We ran DFT (r2SCAN) on HfZrMnCu in F-43m, cubic and found that its volume is 16.3 Å³ per atom.